First-principles data

Compound & Space group & Theory & Result \\
\hline
VTa$_{3}$ & P4/mmm, no. 123 & BLYP & volume of the conventional unit cell 70.80 Å³; number of atoms in the cell 4 \\
MoRu$_{2}$IrAl$_{2}$ & I4mm, no. 107 & vdW-DF-cx & unit cell volume 331.6 Å³; number of atoms in the cell 24 \\
LiAu$_{3}$ & I4/mmm, no. 139 & WC & unit-cell volume (Z = 2) 129.5 Å³; volume per atom 16.19 Å³ \\
Y$_{6}$UO$_{12}$ & R$\bar{3}$, no. 148 & PBEsol+U & unit-cell volume (hexagonal axes, Z = 3) 789.0 Å³ \\